According to r²SCAN, O on N's site next to interstitial H in Si2N2O in Cmc21 (remark: O_N–H_i(+2) is lower with its parts further apart) has a binding energy (positive if they attract) (O_N(+1) + H_i(+1) → O_N–H_i(+2)) of -1.08 eV.

According to r²SCAN, BaPd2S4 in No. 11 ((001) in-plane biaxial strain of +1.6%, no out-of-plane cell relaxation) has a mean electron mass of 0.95 m_e.

At the r²SCAN level, Y2Rh5GaB2 in P4/mbm shows a resistivity times mean free path along worst axis of 35.8 ×10⁻¹⁶ Ω m².

At the r²SCAN level, the neutral Au vacancy in AuNi3Si6 in No. 166 (at the Au-rich extreme) shows a unrelaxed formation energy of 1.34 eV and a change of net moment of 0.0 μB.

At the r²SCAN level, AsBGeSi in No. 24 (superlattice, 1/1 stacking) shows an energy of formation of -0.03 eV/atom.

At the r²SCAN level, CO5Tb2 in No. 63 shows a volume of 12.2 Å³/atom.

At the r²SCAN level, γ-sodium tetrafluoroberyllate shows an energy above hull of 0.0 meV/atom, a cohesive energy of 4.60 eV/atom and a density of 2.53 g/cm³. In experiments on it, the density is 2.47 g/cm³ (orthorhombic, 298 K).

According to r²SCAN, Co4Ga3Zr in No. 166 (remark: metallic, and in good metals electrons carry most of the heat) has a bulk over shear modulus of 2.05, a longitudinal sound speed of 5.53 km/s, a transverse sound speed of 3.01 km/s, a mean sound speed of 3.36 km/s, a Debye temperature of 427 K and a minimum lattice thermal conductivity of 1.2 W/(m K).

At the r2SCAN+rVV10 level, C12H32N2O20P4Sn6 in No. 2 shows a distance to the next valence band of 0.16 eV.

According to r²SCAN, Al2Cu2Ga in No. 59 has an interband ε2 (3 eV) of 24 and an interband ε2 (5 eV) of 5.3.

According to HSE06, Li3AgPb4Te4F4 in I-42m has a volume of 22.2 Å³/atom.

At the r2SCAN+rVV10 level, bcc Ta(110)/palmierite-type Ba3V2O8(01-12) (remark: this method failed a lab check: work of separation) shows a work of separation of 1.35 J/m².

According to r²SCAN, a defect pair of a substitutional Mg impurity at the Zn site and a substitutional N impurity at the O site in wurtzite zinc oxide has a transition level above valence band (0/-1) of 0.72 eV.

According to r²SCAN, CaCu2Pd3 in No. 191 has an elastic constant (C11) of 184 GPa, an elastic constant (C12) of 80.7 GPa, an elastic constant (C13) of 85.0 GPa, an elastic constant (C33) of 227 GPa and an elastic constant (C44) of 49.9 GPa.

At the r2SCAN+rVV10 level, amorphous Ta2O5-ZrO2-HfO2 (31.2 mol% HfO2 and 29.9 mol% Ta2O5, balance ZrO2) (remark: a learned potential made the glass) shows a density of 7.464 g/cm³, a Young's modulus of 124.755 GPa, a mean coordination of the cations of 6.180, a mean bond length of 2.062 Å and a formation energy of -3.358 eV/atom.

According to r2SCAN with spin–orbit coupling, MnO7TeV2 in No. 2 has a spin magnetisation of 0.56 T.